crystal & symmetry & method & result \\
\hline
intermetallic ZrCoRhZn & F-43m, no. 216 & r2SCAN & cell volume 234.9 Å³; number of formula units Z 4 \\
magnesium gold antimonide Mg2Au3Sb & P-3m1, no. 164 & PBEsol & conventional cell volume 113.8 Å³; number of atoms in the cell 6 \\
AlIn2Sb2As & P3m1, no. 156 & PBEsol & volume of the unit cell 367.8 Å³; number of atoms in the cell 12 \\
intermetallic NbPt2 & Immm, no. 71 & SCAN & cell volume V 93.21 Å³; number of atoms in the cell 6 \\
strontium lanthanum bismuth bromide Sr15LaBi12Br4 & I4/mmm, no. 139 & r2SCAN+rVV10 & conventional cell volume (Z = 2) 2404 Å³; volume per atom 37.57 Å³ \\
bismuth-II & - & PBEsol & volume of the unit cell 129.6 Å³; number of atoms in the cell 4; volume per atom 32.40 Å³ \\
BaO & P63/mmc & HSE06 & cell volume V (4 atoms) 98.67 Å³ \\
palladium selenide Pd2Se & Pnma, no. 62 & r2SCAN & conventional cell volume 399.4 Å³; number of formula units Z 8 \\
intermetallic Li2IrCd & F-43m, no. 216 & PET-OMAD-S (machine-learned potential) & volume of the conventional unit cell (Z = 4) 240.6 Å³; volume per atom 15.04 Å³ \\
intermetallic FePtNi2 & Pm, no. 6 & PBEsol & cell volume V 142.7 Å³; number of atoms in the cell 12; volume per atom 11.89 Å³ \\
GeSnC & Ima2 & PET-OMAD-S (machine-learned potential) & unit cell volume (Z = 4) 211.9 Å³ \\
yttrium hafnium zirconium antimonide Y4HfZr3Sb4 & C2/m, no. 12 & r2SCAN+rVV10 & volume of the conventional unit cell 600.5 Å³; number of formula units Z 2 \\
Al8P5BiAs2 & Pm, no. 6 & HSE06 & volume of the conventional unit cell (16 atoms) 356.2 Å³ \\
CrB-type GaPr & - & r2SCAN & cell volume 216.0 Å³; number of formula units Z 4 \\
manganese cobalt lead silicide MnCo3PbSi3 & R3, no. 146 & PBEsol & unit-cell volume (hexagonal axes) 302.2 Å³; number of atoms in the cell 24 \\
strontium magnesium oxide SrMgO2 & I41/amd, no. 141 & r2SCAN+D3(BJ) & unit cell volume 213.8 Å³; number of formula units Z 4 \\